Compound; Space group; Case; Method; Result
RaCo3V2O8(OH)2; R-3m; -; HSE06; "calculated min. direct gap 3.82 eV; calculated fundamental gap including spin–orbit effects 3.69 eV"
Li3NiAl2O6; P-1; -; r2SCAN+U; calculated min. direct gap 1.17 eV
Ga2SnO4; Ama2; -; HSE06; "calculated min. direct gap 4.22 eV; calculated fundamental gap including spin–orbit effects 4.15 eV"
zinc-blende BeS; F-43m; at the r²SCAN equilibrium geometry; HISS; calculated min. direct gap 7.47 eV
monoclinic LaMn7O12; -; -; HSE06; calculated min. direct gap 0.73 eV
ScGaO3; C2/m; -; HSEsol; "calculated min. direct gap 5.37 eV; crystallographic density D_x 4.69 g/cm3; energy above the lowest-energy combination of other phases 2 meV per atom"
C20H26CuN4O8; P-1; -; HSE06; calculated min. direct gap 3.26 eV
ZnIn2SnO6; Pcca; -; r2SCAN+rVV10; calculated min. direct gap 1.62 eV